First-principles data

compound  space group  method  remark  HSE06 Boltzmann-transport lattice thermal conductivity anisotropy (highest/lowest direction) at room temperature  smallest principal value of the HSE06 BTE lattice thermal conductivity tensor at room temperature [W m⁻¹ K⁻¹]  average lattice thermal conductivity at room temperature from the Boltzmann transport equation (HSE06) [W m⁻¹ K⁻¹]  average lattice thermal conductivity at room temperature for a grain size of 20 nm (HSE06) [W m⁻¹ K⁻¹]
CuV2O6 (copper metavanadate)  P-1, #2  Boltzmann equation in the hybrid HSE06  without scattering by spins  2.54  2.35  4.26  3.06